{"compound": "CaAgF6", "space_group": "C2/m, #12", "method": "r²SCAN", "avg. Bader charge (Ag) [e]": 1.79, "avg. Bader charge (Ca) [e]": 1.74, "avg. Bader charge (F) [e]": -0.59}
{"compound": "Mg2VN3", "space_group": "C2/c, #15", "method": "r²SCAN", "electron m* at 10° relative to [10−1] [m0]": 0.65, "electron m* at 22° relative to [101] [m0]": 1.4, "effective mass of electrons along the crystallographic b axis [m0]": 3.1}
{"compound": "Co2Pt3", "space_group": "R-3m", "method": "PET-OMat-S (machine-learned potential)", "Hill-averaged shear modulus GH [GPa]": 73.23, "modulus of elasticity (Hill average) [GPa]": 197.7, "elastic constant C11 [GPa]": 371.9, "elastic constant C12 [GPa]": 165.2, "elastic constant C13 [GPa]": 148.9, "elastic constant C33 [GPa]": 317.5}
{"compound": "Ca2MgAu2In3", "space_group": "Cm, #8", "method": "r²SCAN", "average Bader volume per Ca atom [Å³]": 15.0, "average Bader volume per Mg atom [Å³]": 8.2, "average Bader volume per Au atom [Å³]": 32.8, "average Bader volume per In atom [Å³]": 28.3}
{"compound": "barium hexafluorophosphate", "space_group": "P-4m2, #115", "method": "r2SCAN+rVV10", "ΔE_hull [meV atom⁻¹]": 17, "cohesive energy Ec [eV per atom]": 4.49, "density [g/cm3]": 3.21}
{"compound": "gold sesquioxide", "space_group": "Fdd2, #43", "method": "r2SCAN+SOC", "remark": "The undoped crystal's own electrons and holes change the coefficient by 10 μV/K or more up to 10¹⁸ per cm³ at 900 K, and the second set's often at heavier doping and lower temperature too. Those values hang on the gap, and on giving electrons and holes the same relaxation time. r2SCAN usually makes a gap too narrow. HSE06 gives these bands a gap of 2.47 eV", "Seebeck coefficient S (undoped, DOS scattering, 900 K) [uV/K]": -656}
{"compound": "(11-20) ordered In0.75Ga0.25As surface", "space_group": "P3m1, #156", "system": "slab thickness = 4.2 Å", "method": "r2SCAN+D4", "surface EA [eV]": 3.54}
{"compound": "In4GeSb2Po", "space_group": "I-42m, #121", "method": "r2SCAN+rVV10", "avg. Bader charge (In) [e]": 0.53, "avg. Bader charge (Ge) [e]": -0.49, "avg. Bader charge (Sb) [e]": -0.55, "avg. Bader charge (Po) [e]": -0.54}
{"compound": "PbHfO4", "space_group": "P2/c", "method": "r²SCAN", "E_form [eV per atom]": -2.36}
{"compound": "cobalt rhodium oxide", "space_group": "Fd-3m, #227", "system": "absolute temperature 300 K", "method": "r2SCAN+U", "phonon frequency below which 50% of the heat is carried for a grain size of 100 nm [1/cm]": 125, "phonon frequency below which 90% of the heat is carried for a grain size of 100 nm [1/cm]": 243}
{"compound": "orthorhombic TiNiSi", "space_group": "Pnma, #62", "method": "r²SCAN", "E_form [eV per atom]": -0.87}
{"compound": "La6SeS5", "space_group": "C2/m, #12", "method": "r2SCAN+rVV10", "CIELAB lightness L*": 63, "a*": 31, "colour coordinate b*": 16, "CIELAB chroma C*": 35}
{"compound": "cubic perovskite cesium cadmium tribromide", "method": "r2SCAN+rVV10", "shortest Cd–Br bond length [Å]": 2.75, "shortest Cs–Br bond length [Å]": 3.88}
{"compound": "Pd5TlSe", "space_group": "P4/mmm, #123", "method": "r²SCAN", "palladium 4d occupation number per atom": 9.3, "DOS-weighted average of E − EF over occupied Pd 4d states [eV]": -2.92, "thallium 6s occupation number per atom": 1.3, "DOS-weighted average of E − EF over occupied Tl 6s states [eV]": -7.37, "thallium 6p occupation number per atom": 1.9, "DOS-weighted average of E − EF over occupied Tl 6p states [eV]": -3.79}
{"compound": "Na2SmTbSe4", "space_group": "P2/m", "method": "HSE06", "remark": "4f levels left out", "calculated band gap [eV]": 2.55}
{"compound": "Ca6Te5", "space_group": "C2/m, #12", "system": "absolute temperature 600 K", "method": "r2SCAN+rVV10", "frequency ω at which the normalized cumulative κL reaches 50% [1/cm]": 41, "frequency ω at which the normalized cumulative κL reaches 90% [1/cm]": 83}
{"compound": "La3AgSiS7", "space_group": "P63, #173", "system": "Zr_La", "method": "DD-RSH-CAM", "remark": "further charges may be stable", "charge-state transition level (+/0) referenced to the VBM [eV]": 2.34, "charge-state transition level (+/0) under the CBM [eV]": 0.75}
{"compound": "Cd3Te2S", "space_group": "P3m1, #156", "system": "absolute temperature 300 K", "method": "r2SCAN+rVV10", "a-axis κph within one 100 nm crystallite [W/mK]": 1.9, "lattice thermal conductivity κL of an individual 100 nm crystallite along the b axis [W/mK]": 1.9, "lattice contribution to the thermal conductivity along c within one grain of size 100 nm [W/mK]": 1.4}
{"compound": "ScSnIO6", "space_group": "P312, #149", "system": "(0001) in-plane biaxial strain of +2.4%", "method": "PBEsol", "lowest ω_opt(Γ) (< 0 if imaginary) [1/cm]": 60.04}
{"compound": "Cs2LiPaSe4", "space_group": "P2/m, #10", "method": "r2SCAN+rVV10", "DOS effective mass md* of the conduction band [m0]": 12, "effective density of states at the conduction band edge at room temperature [cm^-3]": 9.9e+20, "energy separation to the next conduction band [eV]": 0.01, "hole effective mass [m0]": 1.4, "valence band DOS mass [m0]": 2.5, "Nv at room temperature [cm^-3]": 9.8e+19}
{"compound": "Pd7Zn3", "space_group": "C2/m, #12", "method": "r²SCAN", "stiffness coefficient c11 [GPa]": 239, "stiffness coefficient c12 [GPa]": 154, "stiffness coefficient c13 [GPa]": 110, "stiffness coefficient c22 [GPa]": 206, "stiffness coefficient c23 [GPa]": 130, "stiffness coefficient c33 [GPa]": 250}
{"compound": "LaNiO6I", "space_group": "P312, #149", "method": "HSE06", "Hill-averaged shear modulus GH [GPa]": 55.62, "modulus of elasticity (Hill average) [GPa]": 146.7, "elastic constant C11 [GPa]": 225.9, "elastic constant C12 [GPa]": 111.8, "elastic constant C13 [GPa]": 91.25, "elastic constant C33 [GPa]": 184.0}
{"compound": "Ti5CSb3", "space_group": "P63/mcm, #193", "method": "r²SCAN", "DOS at the Fermi level [per eV per atom]": 0.84}
{"compound": "LaNb2N3", "space_group": "Immm, #71", "method": "r²SCAN", "remark": "metallic, and in good metals electrons carry most of the heat", "Pugh's ductility index (B/G)": 1.78, "speed of longitudinal sound waves [km/s]": 7.20, "S-wave velocity VS [km/s]": 4.08, "average acoustic velocity [km/s]": 4.54, "ΘD [K]": 572, "κL,min [W/mK]": 1.5}
{"compound": "In4SnTe7", "space_group": "Pmn21, #31", "method": "r2SCAN+rVV10", "volume [A^3/atom]": 37.7}
{"compound": "Rb2Cr4O13", "space_group": "P21/c, #14", "method": "r²SCAN", "ΔE_hull [meV atom⁻¹]": 20, "cohesive energy Ec [eV per atom]": 4.63, "density [g/cm3]": 3.03}
{"compound": "Hg3O2Cl2", "space_group": "P21/c, #14", "method": "r²SCAN", "hole effective mass mh* at 10° from [001] [m0]": 1.3, "effective mass of holes in the b direction [m0]": 1.5, "hole effective mass at 10° from the a* axis [m0]": 4.3}
{"compound": "Li2BaMnV2O8", "space_group": "P-3", "system": "at 300 K", "method": "r2SCAN+U", "a-axis κph within one 100 nm crystallite [W/mK]": 2.5, "lattice thermal conductivity κL of an individual 100 nm crystallite along the b axis [W/mK]": 2.5, "lattice contribution to the thermal conductivity along c within one grain of size 100 nm [W/mK]": 1.9}
{"compound": "CuGa3Bi2Te2", "space_group": "P-4m2, #115", "method": "HSE06", "calculated band gap [eV]": 0.00}
{"compound": "ScInS3", "space_group": "P21/m, #11", "system": "electron carriers", "method": "r2SCAN+SOC", "S at carrier concentration 1e+18 cm⁻³ and T = 300 K [uV/K]": -589, "S at carrier concentration 1e+19 cm⁻³ and T = 300 K [uV/K]": -393, "S at carrier concentration 1e+20 cm⁻³ and T = 300 K [uV/K]": -209, "S at carrier concentration 1e+21 cm⁻³ and T = 300 K [uV/K]": -73}
{"compound": "Fddd TiSi2(111) on a Pnma YScO3(001) substrate", "method": "r2SCAN+rVV10 with HSE06 band edges", "remark": "this method failed a lab check: a barrier's change between two metals on one substrate", "electron Schottky barrier [eV]": 2.61, "hole Schottky barrier [eV]": 3.69}
{"compound": "LaAg", "space_group": "Cmcm, #63", "method": "r²SCAN", "free-carrier plasma frequency [eV]": 3.33, "root-mean-square Fermi velocity [×10⁵ m/s]": 3.62, "ρ·λ [×10⁻¹⁶ Ω m²]": 17.5, "minimum plasma energy ħω_p [eV]": 3.23, "largest intraband plasma frequency [eV]": 3.47, "product of bulk resistivity and mean free path (ρ0λ) along the optimal axis [×10⁻¹⁶ Ω m²]": 17.0}